Simulation summary

At the PET-OMat-S (machine-learned potential) level, the (100) BiO₃V surface [No. 62] (8.4-Å-thick slab) shows a surface energy per unit area of 0.84 J/m^2.
According to r2SCAN meta-GGA, AlF₅Tl₂ [No. 63] has a bandgap (r2SCAN, SOC not included) of 4.25 eV.
At the r2SCAN+rVV10 level, Al₂CuLiTe₄ [No. 82] shows an enthalpy of formation of -0.60 eV atom⁻¹.
According to HSE06 hybrid DFT, AcH₅Os [No. 63] has a calculated direct band gap of 2.64 eV, a calculated energy gap including spin-orbit interaction of 2.43 eV and a calculated smallest same-k valence-to-conduction gap with SOC of 2.53 eV.
At the r2SCAN+rVV10 with HSE06 band edges level, hexagonal La(0001) on a tetragonal SnO(001) substrate (remark: this method failed a lab check: a barrier's change between two metals on one substrate) shows a Schottky barrier Φ_n of -0.17 eV and a Schottky barrier Φ_p of 0.41 eV.
According to r2SCAN meta-GGA, Au₂Pd₃Zr [No. 65] has a 11 component of the elastic stiffness tensor in Voigt notation of 229 GPa, a 12 component of the elastic stiffness tensor in Voigt notation of 136 GPa, a 13 component of the elastic stiffness tensor in Voigt notation of 145 GPa, a 22 component of the elastic stiffness tensor in Voigt notation of 232 GPa, a 23 component of the elastic stiffness tensor in Voigt notation of 137 GPa and a 33 component of the elastic stiffness tensor in Voigt notation of 236 GPa.
At the r2SCAN + spin-orbit coupling level, valence-band holes in AsBCa₃O₃ [No. 194] shows a thermoelectric power at room temperature and a carrier density of 1e+18 cm⁻³ of 651 μV/K, a thermoelectric power at room temperature and a carrier density of 1e+19 cm⁻³ of 456 μV/K, a thermoelectric power at room temperature and a carrier density of 1e+20 cm⁻³ of 287 μV/K and a thermoelectric power at room temperature and a carrier density of 1e+21 cm⁻³ of 158 μV/K.
At the r2SCAN meta-GGA level, C₂Hf₄Tl₃ [No. 187] shows a total magnetic moment per atom of 0.00 μB per atom.